With r²SCAN, we obtain for PdAsSe [P2_13] a net moment of 0.00 μB per formula unit.
Calculations on Ba2MnS4 [Pnma] with r2SCAN+rVV10 yield a net moment of 3.00 μB per formula unit.
Calculations on Mn3FeB4 [Pm] with AM05 yield a net moment of 7.20 μB per formula unit.
With r²SCAN, we obtain for Cu2Hg5Ti4Te6S2 [P-3m1] (remark: the magnetic order is undecided) a net moment of 0.20 μB per formula unit.
Calculations on Cu2ZnGa2Te5 [C2] with r²SCAN yield a net moment of 0.00 μB per formula unit.
Calculations on Pd5GaP [P4/mmm] with GGA-PBEsol yield a net moment of 0.00 μB per formula unit.
Calculations on CuMn3Ag2 [Pm] with GGA-PBEsol (remark: another spin order may be lower) yield a net moment of 3.84 μB per formula unit.
With r2SCAN+U, we obtain for CuVF3 [P4mm] a net moment of 0.00 μB per formula unit.
With r²SCAN, we obtain for Cr2Mn4Ga3C3 [C2/c] a net moment of 0.00 μB per formula unit.
Calculations on LiFe(SO4)(OH) [P21/c] with r2SCAN+U yield a net moment of 0.00 μB per formula unit.
With r²SCAN, we obtain for ZrNbSi2 [P2_1/m] a net moment of 0.00 μB per formula unit.
With r2SCAN+rVV10, we obtain for TlCdClF2 [P4mm] a net moment of 0.00 μB per formula unit.
Calculations on TaCo2 [Fd-3m] with HISS yield a net moment of 2.47 μB per formula unit.
Calculations on CdZn3Se4 [C2] with r2SCAN+rVV10 yield a net moment of 0.00 μB per formula unit.
Calculations on Zr2PbC [P63/mmc] with r²SCAN yield a net moment of 0.00 μB per formula unit.
With r²SCAN, we obtain for Sc8CN3 [R-3m] a net moment of 0.00 μB per formula unit.
Calculations on Ti3MoB4 [Pm] with r²SCAN yield a net moment of 0.00 μB per formula unit.
With GGA-PBEsol, we obtain for Zr3TiPt4 [P1] a net moment of 0.00 μB per formula unit.
Calculations on VCu3 [P6_3/mmc] with LDA (remark: not the ground state) yield a net moment of 1.04 μB per formula unit.
Calculations on MgHgSn2(SO4)6 [R3] with r2SCANh yield a net moment of 0.00 μB per formula unit.
With GGA-PBEsol, we obtain for YNiAl4 [Cmcm] a net moment of 0.00 μB per formula unit.
With GGA-PBEsol, we obtain for Cd2CoC10N4O8H14Cl4 [P-1] (remark: another spin order may be lower) a net moment of 1.00 μB per formula unit.
With r2SCAN+U+rVV10, we obtain for V2OF9 [P-1] a net moment of 0.00 μB per formula unit.
Calculations on TlTeS [P2_1/c] with r2SCAN+rVV10 yield a net moment of 0.00 μB per formula unit.